Within r²SCAN, BaCuZnP2 in C2/m is found to have a cell volume (Z = 4) of 435.0 Å³ and a volume per atom of 21.75 Å³.
Ba2N in R-3m was studied in DFT-LDA, where its cell volume (hexagonal axes) equals 278.6 Å³, its number of atoms in the cell equals 9 and its volume per atom equals 30.96 Å³.
Within GGA-PBEsol, monoclinic manganese palladium telluride (MnPdTe4) in C2/m, no. 12 is found to have a cell volume of 288.1 Å³ and a number of formula units Z of 2.
triclinic C24H22ClNO3 in P1, no. 1 was studied in r2SCAN+rVV10, where its cell volume equals 476.8 Å³ and its number of formula units Z equals 1.
Within r²SCAN, tetragonal magnesium beryllium carbide (Mg2Be8C5) in I4/mmm, no. 139 is found to have a cell volume of 229.8 Å³, a number of formula units Z of 2 and a volume per atom of 7.660 Å³.
Within GGA-PBE, tetragonal W-Mo-Pt compound WMo2Pt in P4/mmm, no. 123 is found to have a cell volume (4 atoms) of 62.58 Å³.
hexagonal yttrium manganese telluride (Y6MnTe2) in P-62m, no. 189 was studied in r²SCAN, where its cell volume equals 250.9 Å³ and its number of formula units Z equals 1.
Si5C in P3m1 was studied in PET-OMAD-S (machine-learned potential), where its cell volume (Z = 1) equals 99.04 Å³ and its volume per atom equals 16.51 Å³.
GaAsO4 in I41/amd was studied in GGA-PBEsol, where its cell volume (24 atoms) equals 250.6 Å³ and its volume per atom equals 10.44 Å³.
Ba4CaScRuMoO12 in Pmmn was studied in r2SCAN+U+rVV10, where its cell volume equals 558.8 Å³ and its number of formula units Z equals 2.
Within r2SCAN+D3(BJ), zinc blende GaN is found to have a cell volume (Z = 4) of 92.83 Å³.
Within MACE-MPA-0 (machine-learned potential), GaInP2 in Pm is found to have a cell volume of 380.7 Å³, a number of atoms in the cell of 16 and a volume per atom of 23.79 Å³.
triclinic scandium zirconium molybdenum oxide (Sc15ZrMo8O48) in P1, no. 1 was studied in r²SCAN, where its cell volume (72 atoms) equals 845.3 Å³.
Within r²SCAN, orthorhombic lanthanum zirconium oxide (La2ZrO5) in Pnma, no. 62 is found to have a cell volume (Z = 4) of 528.3 Å³ and a volume per atom of 16.51 Å³.
monoclinic copper indium gallium oxide (Cu2InGaO4) in P2/m, no. 10 was studied in PET-OMAD-S (machine-learned potential), where its cell volume (8 atoms) equals 97.99 Å³.
Within PET-OMat-S (machine-learned potential), hexagonal palladium germanide (Pd2Ge) in P63/mmc, no. 194 is found to have a cell volume (Z = 2) of 91.97 Å³.
monoclinic Co4GePd4Si3 in Pm, no. 6 was studied in r²SCAN, where its cell volume equals 152.5 Å³ and its number of formula units Z equals 1.
orthorhombic Co-Ga-Al compound CoGa2Al in Cmcm, no. 63 was studied in r²SCAN, where its cell volume (16 atoms) equals 222.1 Å³.
BeCdZnTe3 in P3m1 was studied in r²SCAN, where its cell volume equals 171.2 Å³ and its number of atoms in the cell equals 6.
Within PET-OMAD-S (machine-learned potential), monoclinic Ge3SiTiW in C2, no. 5 is found to have a cell volume (12 atoms) of 176.9 Å³.
Within r²SCAN, tetragonal hafnium tantalum tungsten boride (HfTaWB2) in P4/mbm, no. 127 is found to have a cell volume (Z = 4) of 254.0 Å³ and a volume per atom of 12.70 Å³.
cubic Hf-Pd-Ag-Zn compound HfPdAgZn in F-43m, no. 216 was studied in r²SCAN, where its cell volume (16 atoms) equals 266.5 Å³ and its volume per atom equals 16.65 Å³.
RhPt8 in I4/mmm was studied in GFN1-xTB (tight binding), where its cell volume (18 atoms) equals 307.3 Å³.
Within GGA-PBE, Na2SnCl6 in Fm-3m is found to have a cell volume (36 atoms) of 1002 Å³ and a volume per atom of 27.83 Å³.
Within GGA-PBEsol, Ta2BC in Cmcm is found to have a cell volume of 178.7 Å³, a number of formula units Z of 4 and a volume per atom of 11.17 Å³.
rhombohedral gallium sulfide (GaS) in R-3m, no. 166 was studied in r2SCAN+D3(BJ), where its cell volume (hexagonal axes, 12 atoms) equals 260.3 Å³.
Na2BaMgI6 in R3 was studied in r²SCAN, where its cell volume (hexagonal axes) equals 1216 Å³, its number of formula units Z equals 3 and its volume per atom equals 40.54 Å³.
SrMn2O4 in P-1 was studied in r2SCAN+U+rVV10, where its cell volume equals 184.8 Å³ and its number of formula units Z equals 2.
4H-S2Sn was studied in rev-vdW-DF2, where its cell volume (6 atoms) equals 140.2 Å³.
Within MACE-MPA-0 (machine-learned potential), cubic Rb2S is found to have a cell volume of 478.5 Å³ and a number of atoms in the cell of 12.
Within MACE-MPA-0 (machine-learned potential), trigonal AsGa2N in P3m1, no. 156 is found to have a cell volume of 69.27 Å³, a number of formula units Z of 1 and a volume per atom of 17.32 Å³.
Within optB88-vdW, hexagonal AlC2Nb4P in P-6m2, no. 187 is found to have a cell volume (Z = 1) of 114.2 Å³.